Q: What does r²SCAN+rVV10 give for 62.1ZnO–24.2In2O3–13.7SnO2 glass (mol%) (remark: a learned potential made the glass)?
A: The harmonic heat capacity (500 K) is 0.472 J/(g K) and the harmonic heat capacity (600 K) is 0.484 J/(g K).

Task: estimate the r²SCAN+rVV10 result for amorphous Hf85La15 oxide (remark: a learned potential made the glass).
Answer: harmonic heat capacity (100 K) 0.121 J/(g K), harmonic heat capacity (150 K) 0.177 J/(g K), harmonic heat capacity (200 K) 0.221 J/(g K), harmonic heat capacity (250 K) 0.253 J/(g K), harmonic heat capacity (300 K) 0.276 J/(g K) and harmonic heat capacity (400 K) 0.306 J/(g K)

Task: estimate the DFT-r2SCAN result for Fe61Co19Zr14B6 glass (remark: a learned potential made the glass).
Answer: harmonic heat capacity (500 K) 0.410 J/(g K) and harmonic heat capacity (600 K) 0.415 J/(g K)

Task: estimate the r²SCAN+rVV10 result for Ga30S70 glass (remark: a learned potential made the glass).
Answer: harmonic heat capacity (500 K) 0.549 J/(g K) and harmonic heat capacity (600 K) 0.557 J/(g K)

Q: What does r²SCAN+rVV10 give for amorphous Hf71Al29 oxide (remark: a learned potential made the glass)?
A: The harmonic heat capacity (100 K) is 0.123 J/(g K), the harmonic heat capacity (150 K) is 0.188 J/(g K), the harmonic heat capacity (200 K) is 0.242 J/(g K), the harmonic heat capacity (250 K) is 0.284 J/(g K), the harmonic heat capacity (300 K) is 0.315 J/(g K) and the harmonic heat capacity (400 K) is 0.356 J/(g K).

Q: What does r²SCAN+rVV10 give for 90.1SiO2–5.5Al2O3–4.4P2O5 glass (mol%) (remark: a learned potential made the glass)?
A: The harmonic heat capacity (500 K) is 0.970 J/(g K) and the harmonic heat capacity (600 K) is 1.04 J/(g K).

Task: estimate the r²SCAN+rVV10 result for amorphous Ge38Sb25Se37 (remark: a learned potential made the glass).
Answer: harmonic heat capacity (100 K) 0.206 J/(g K), harmonic heat capacity (150 K) 0.243 J/(g K), harmonic heat capacity (200 K) 0.260 J/(g K), harmonic heat capacity (250 K) 0.268 J/(g K), harmonic heat capacity (300 K) 0.273 J/(g K) and harmonic heat capacity (400 K) 0.279 J/(g K)

Task: estimate the r²SCAN+rVV10 result for amorphous In78Al13Si9 oxide (remark: a learned potential made the glass).
Answer: harmonic heat capacity (500 K) 0.469 J/(g K) and harmonic heat capacity (600 K) 0.485 J/(g K)

Task: estimate the r²SCAN+rVV10 result for La0.73Hf0.27O1.492N0.095 glass (remark: a learned potential made the glass).
Answer: harmonic heat capacity (500 K) 0.343 J/(g K) and harmonic heat capacity (600 K) 0.351 J/(g K)

Task: estimate the r²SCAN+rVV10 result for N50Si50 glass (3.029 g/cc) (remark: a learned potential made the glass).
Answer: harmonic heat capacity (100 K) 0.169 J/(g K), harmonic heat capacity (150 K) 0.326 J/(g K), harmonic heat capacity (200 K) 0.470 J/(g K), harmonic heat capacity (250 K) 0.594 J/(g K), harmonic heat capacity (300 K) 0.696 J/(g K) and harmonic heat capacity (400 K) 0.845 J/(g K)

Task: estimate the r²SCAN+rVV10 result for 94.2SiO2–5.8Al2O3 glass (mol%) (remark: a learned potential made the glass).
Answer: harmonic heat capacity (100 K) 0.258 J/(g K), harmonic heat capacity (150 K) 0.410 J/(g K), harmonic heat capacity (200 K) 0.538 J/(g K), harmonic heat capacity (250 K) 0.646 J/(g K), harmonic heat capacity (300 K) 0.737 J/(g K) and harmonic heat capacity (400 K) 0.877 J/(g K)

Task: estimate the DFT-r2SCAN result for Mo55B17Ta17Co11 glass (remark: a learned potential made the glass).
Answer: harmonic heat capacity (500 K) 0.257 J/(g K) and harmonic heat capacity (600 K) 0.261 J/(g K)